DFT results

Rh3Co13 (space group Cmm2, #35), biaxially strained by -2% in the (010) plane by GGA-PBEsol => longest center-to-vertex distance in the Rh coordination polyhedron 2.571 Å, ε_⊥ (normal to the (010) plane) 1.349 %